DFT results

FeSn3 [Cmce]; r2SCAN; mean Bader basin volume (Fe) 14.1 Å³; mean Bader basin volume (Sn) 25.7 Å³